orthorhombic Hg5Tm (space group Cmmm)
functional: linear response in r²SCAN
electron-phonon mass enhancement parameter λ at the r2SCAN level: 0.99